Simulation summary

Q: What does r2SCAN+rVV10 give for Na2CaCuBr5 in Cmc21?
A: The principal EFG component V_zz at the Ca site is 0.161 ×10²¹ V/m², the EFG asymmetry parameter η at the Ca site is 0.30, the size of the Ca NMR quadrupolar coupling C_Q is 0.159 MHz, the frequency of the uppermost Ca NQR line is 0.034 MHz, the principal EFG component V_zz at the Cu site is 1.96 ×10²¹ V/m² and the EFG asymmetry parameter η at the Cu site is 0.57.

Task: estimate the r2SCAN meta-GGA result for Ca6In2ON in Fm-3m.
Answer: incompressibility K 53.0 GPa

Q: What does r2SCAN+rVV10 give for In2Ga3Bi2 intermetallic in C2/m?
A: The maximum ρλ over the transport axes is 15.5 ×10⁻¹⁶ Ω m².

Task: estimate the r2SCAN+rVV10 result for SrAlBi intermetallic in Pnma.
Answer: size of the Al NMR quadrupolar coupling C_Q 10.0 MHz, frequency of the uppermost Al NQR line 2.66 MHz, principal EFG component V_zz at the Bi site 55.6 ×10²¹ V/m², EFG asymmetry parameter η at the Bi site 0.45, size of the Bi NMR quadrupolar coupling C_Q 567 MHz and frequency of the uppermost Bi NQR line 92.9 MHz

Q: What does EAM (force field) give for the (001) facet of Ta5WMo6 intermetallic in Immm (6.8 Å thick film)?
A: The E_surf is 2.2 J/m^2.

Q: What does r2SCAN meta-GGA give for Sc2Nb intermetallic in C2/m?
A: The elastic constant C44 is 27.7 GPa, the elastic constant C55 is 47.9 GPa, the elastic constant C66 is 28.0 GPa, the elastic constant C15 is -0.9 GPa, the elastic constant C25 is 6.1 GPa and the elastic constant C35 is 9.3 GPa.

Q: What does r2SCAN with HSE06 band edges give for antisite phosphorus on the sulfur sublattice in ZnInPS in R3m (growth conditions giving the lowest defect formation energy)?
A: The E_form at the VBM (q = +1) is 1.13 eV, the E_form at the VBM (q = 0) is 0.71 eV and the E_form at the VBM (q = -1) is 0.76 eV.

Task: estimate the DFT (PBEsol) result for scandium silver selenide (ScAgSe2) in P3m1 (using the ScAgS2 cell parameters).
Answer: theoretical direct gap E_g,dir 1.256 eV

Task: estimate the r2SCAN meta-GGA result for α-zinc pyrovanadate in C2/c.
Answer: frequency ω of the strongest infrared-active mode 685 cm^-1, band strength A of the most intense IR absorption 3597 km/mol, total IR intensity 11059 km/mol and largest ω_LO among the polar modes 997 cm^-1

Task: estimate the r2SCAN with spin–orbit coupling result for GaTeSe2 in Pm.
Answer: spin-orbit-induced spin splitting in the valence band 2 meV, α (VB spin splitting) 0.16 eV Å, spin-splitting energy ΔE (CB) 29 meV and spin-splitting coefficient α for conduction electrons 0.45 eV Å

Task: estimate the r2SCAN with HSE06 band edges result for copper in an interstitial position in moganite (silicon dioxide) in C2/c.
Answer: E(+1/+2) - E_VBM 1.47 eV, E_CBM - E(+1/+2) 6.31 eV and E(−1/+1) - E_VBM 6.21 eV

Q: What does r2SCAN meta-GGA give for Rb2PbSnO4 in Pmn21?
A: The volume per atom is 22 Å^3/atom.

Q: What does MACE-MPA-0 (machine-learned potential) give for the (110) surface of K3ReH6 in Fm-3m (9.0 Å film)?
A: The E_surf is 0.3 J/m^2.

Q: What does SCAN give for magnesium hexafluorogermanate (MgGeF6) in Fm-3m (using the MgTiF6 cell parameters)?
A: The theoretical energy band gap is 6.2 eV.

Q: What does HSE06 with spin–orbit coupling give for Pd3Bi2S2 in C2/m?
A: The undoped conductivity σ divided by scattering time τ at 300 K is 190 ×10¹⁸ per Ω m s, the undoped conductivity σ divided by scattering time τ at 600 K is 190 ×10¹⁸ per Ω m s and the undoped conductivity σ divided by scattering time τ at 900 K is 180 ×10¹⁸ per Ω m s.

Task: estimate the r2SCAN+U result for titanium(III) oxyfluoride (TiOF) in P2/m.
Answer: distance to the convex hull 65 meV atom⁻¹ and mass per unit volume 4.13 g cm⁻³
Measurements on TiOF (rutile, P42/mnm) find a density of 4.22 g/cm³ (X-ray density, X-ray cell).